{"formula": "triclinic CoC8O4F4·4H2O", "sg": "P-1, no. 2", "xc": "r2SCAN+U+rVV10", "bulk modulus B [GPa]": 30}
{"formula": "triclinic AuO3Se(010)", "sg": "P-1, no. 2", "xc": "band alignment in G0W0 (on r2SCAN's bands)", "surface ionisation potential of the most stable crystal face from one-shot GW [eV]": 7.38, "surface EA (G0W0) [eV]": 4.60}
{"formula": "monoclinic Er5O12Ru2", "sg": "C2/m, no. 12", "xc": "r2SCAN", "electron effective mass in a direction tilted 4 degrees from the a axis [m0]": 3.4, "b-axis electron effective mass [m0]": 14, "me* at 4° from the ab-plane normal [m0]": 17}
{"formula": "rhombohedral KP3Zn4", "sg": "R-3m, no. 166", "xc": "PET-OMat-S (machine-learned potential)", "formation energy per atom [eV atom⁻¹]": -0.32}
{"formula": "trigonal InIrO6Sc", "sg": "P-31c, no. 163", "xc": "r2SCAN", "effective mass of conduction electrons within the a–b plane [m0]": 3.4, "electron effective mass along c [m0]": 3.0}
{"formula": "monoclinic Ga2PV8", "sg": "C2/m, no. 12", "xc": "r2SCAN", "3d-projected electron count per V site in the occupied bands": 4.0, "occupied V 3d band center relative to the Fermi level [eV]": -1.55, "4s-projected electron count per Ga site in the occupied bands": 1.2, "occupied Ga 4s band center relative to the Fermi level [eV]": -7.31, "4p-projected electron count per Ga site in the occupied bands": 2.7, "occupied Ga 4p band center relative to the Fermi level [eV]": -2.94}
{"formula": "hexagonal Br3CsMn", "sg": "P63/mmc, no. 194", "xc": "r2SCAN+U+rVV10", "bulk modulus B [GPa]": 19}
{"formula": "monoclinic Ga2O9Y4(20-1)", "sg": "C2/m, no. 12", "xc": "r2SCAN", "VBM depth below vacuum [eV]": 6.03}
{"formula": "orthorhombic O2Te", "sg": "Pmc21, no. 26", "case": "holes", "xc": "HSE06+SOC", "highest power factor normalised by the relaxation time at 300 K [×10¹⁰ W/(m K² s)]": 11, "highest power factor normalised by the relaxation time at 600 K [×10¹⁰ W/(m K² s)]": 25, "highest power factor normalised by the relaxation time at 900 K [×10¹⁰ W/(m K² s)]": 37}
{"formula": "monoclinic Bi2OSe2", "sg": "C2/m, no. 12", "xc": "strained cells' stresses (r2SCAN+rVV10)", "longitudinal elastic stiffness given to AMSET [GPa]": 52}
{"formula": "cubic F6ScY", "sg": "Fm-3m, no. 225", "xc": "PBEsol", "remark": "doubtful", "effective mass of electrons [m0]": 1.91}
{"formula": "RbSbS2", "sg": "P-1", "case": "S on Sb's site, site 2i at 0.31 0.42 0.85, in the growth that favours it most", "xc": "r2SCAN+rVV10 with HSE06 band edges", "charge-state +1 formation energy (EF at the VB maximum) [eV]": -0.03, "charge-state 0 formation energy (EF at the VB maximum) [eV]": 0.75, "charge-state -1 formation energy (EF at the VB maximum) [eV]": 1.82}
{"formula": "Nd2Ti2O5S2", "sg": "I4/mmm", "xc": "r2SCAN+rVV10", "bulk modulus B [GPa]": 142}
{"formula": "half-Heusler HfCoSb", "sg": "F-43m", "xc": "revPBE+D3", "formation energy per atom [eV atom⁻¹]": -0.75}
{"formula": "rhombohedral Mg3O6W", "sg": "R-3, no. 148", "xc": "r2SCAN", "remark": "without LO-TO splitting", "highest-frequency Γ mode without LO–TO splitting [cm⁻¹]": 860}
{"formula": "triclinic AlGa3O6", "sg": "P-1, no. 2", "case": "substitutional Si on the Al site", "xc": "r2SCAN with HSE06 band edges", "(+/0) level relative to the valence band maximum [eV]": 4.59, "(+/0) level's depth below the conduction band minimum [eV]": 0.04}
{"formula": "rhombohedral GaNi2Sc4Zn", "sg": "R-3m, no. 166", "xc": "r2SCAN", "color coordinate L*": 68, "a*": 0.00, "CIELAB yellow-blue coordinate b*": -12, "colour coordinate C* (CIELAB)": 12}
{"formula": "TlVI4", "sg": "P-1", "xc": "HSE06", "maximum absolute local magnetic moment on V (atomic-sphere integration) [μ_B]": 2.02}
{"formula": "orthorhombic Ga3In2N4Sb", "sg": "Imm2, no. 44", "xc": "PBEsol", "calculated bandgap [eV]": 0.00}
{"formula": "tetragonal Ba2NbO4", "sg": "I4/mmm, no. 139", "xc": "SCAN+rVV10", "formation energy per atom [eV atom⁻¹]": -3.14}
{"formula": "C16H26NiO2S4", "sg": "P-1", "xc": "r2SCAN+rVV10", "ΔE_hull [meV/atom]": 108, "cohesive energy [eV atom⁻¹]": 4.42, "theoretical density [g/cm^3]": 1.56}
{"formula": "triclinic F3HMg4MnO17P4V3", "sg": "P1, no. 1", "xc": "r2SCAN+U", "maximum local magnetic moment [μ_B]": 4.23, "saturation magnetisation μ_0M_s [T]": 0.00, "E(lowest non-FM order) − E(FM) [meV per magnetic atom]": -60}
{"formula": "orthorhombic AgAlSTe", "sg": "I212121, no. 24", "xc": "r2SCAN+rVV10", "formation energy per atom [eV atom⁻¹]": -0.61}
{"formula": "triclinic SeTeV", "sg": "P-1, no. 2", "xc": "r2SCAN+rVV10", "3d-projected electron count per V site in the occupied bands": 3.8, "occupied V 3d band center relative to the Fermi level [eV]": -2.07, "5s-projected electron count per Te site in the occupied bands": 1.9, "occupied Te 5s band center relative to the Fermi level [eV]": -11.24, "5p-projected electron count per Te site in the occupied bands": 4.2, "occupied Te 5p band center relative to the Fermi level [eV]": -2.81}
{"formula": "triclinic C11H11AgN2O3S", "sg": "P-1, no. 2", "xc": "r2SCAN+rVV10", "mean net atomic charge of Ag from Bader analysis [e]": 0.64, "mean net atomic charge of C from Bader analysis [e]": 0.16, "mean net atomic charge of O from Bader analysis [e]": -1.41, "mean net atomic charge of N from Bader analysis [e]": -1.29, "mean net atomic charge of H from Bader analysis [e]": 0.09, "mean net atomic charge of S from Bader analysis [e]": 3.39}
{"formula": "hexagonal In3LaSc5", "sg": "P-62m, no. 189", "xc": "r2SCAN", "magnetic moment per atom [μ_B/atom]": 0.00}
{"formula": "sinoite (N2OSi2)", "measured": "density = 2.81 g/cm³ (orthorhombic, theoretical density)", "xc": "r2SCAN", "ΔE_hull [meV/atom]": 0.0, "cohesive energy [eV atom⁻¹]": 6.18, "theoretical density [g/cm^3]": 2.80}
{"formula": "orthorhombic Ce2CuKSe4", "sg": "Cmcm, no. 63", "xc": "r2SCAN+rVV10", "average Bader volume of K [Å³]": 21.5, "average Bader volume of Ce [Å³]": 21.1, "average Bader volume of Cu [Å³]": 15.3, "average Bader volume of Se [Å³]": 35.6}
{"formula": "KLiSO4", "sg": "P31c", "xc": "r2SCAN shifted to the HSE06 gap", "E_onset (direct absorption, α = 1/μm) [eV]": 8.83, "calculated onset–gap separation (E_onset − E_gap) [eV]": 1.56, "E_onset (direct absorption, α = 10/μm) [eV]": 9.51, "absorption coefficient at 589 nm from direct transitions [per μm]": 0.00, "maximum theoretical PV efficiency for a 0.5-micrometer-thick absorber (direct absorption only) [%]": 0.0}
{"formula": "CaCu5-type SrCu5", "sg": "P6/mmm", "case": "(0001) surface", "xc": "r2SCAN", "remark": "on the SrCu2 side of (0001), N next to Sr, H to Cu and Sr", "r2SCAN activation energy for NH3 dissociation from the gas phase [eV]": 0.45, "r²SCAN barrier height ΔE‡ for dissociating adsorbed NH3 [eV]": 1.07, "transition-state energy ETS for dissociative adsorption of NH3 (r²SCAN) [eV]": 0.45}
{"formula": "hexagonal AsCa3P2", "sg": "P-62m, no. 189", "xc": "the Bethe-Salpeter equation for an X-ray absorption spectrum (on r2SCAN's bands)", "P K-edge XANES first-peak cross section (BSE) [Mb]": 0.22}
{"formula": "half-Heusler HfIrSb", "sg": "F-43m, no. 216", "case": "at 600 kelvin", "xc": "r2SCAN", "phonon frequency below which 50% of the heat is carried for a grain size of 100 nm [cm⁻¹]": 93, "phonon frequency below which 90% of the heat is carried for a grain size of 100 nm [cm⁻¹]": 148}